DFT results

InGaS3 (space group Cmc21, #36) by r2SCAN+D3(BJ)-ATM → unit cell volume 448.3 Å³, number of atoms in the cell 20
VO (space group P4/nmm) by DFT (r2SCAN) → unit cell volume 35.41 Å³, number of formula units Z 2
Cd7S5SeTe (space group R3m, #160) by DFT (PBEsol) → cell volume V (hexagonal axes) 886.3 Å³, number of formula units Z 3
Ti4Hg2TlC3 (space group R3m, #160) by DFT (r2SCAN) → cell volume (hexagonal axes) 451.2 Å³, number of formula units Z 3, volume per atom 15.04 Å³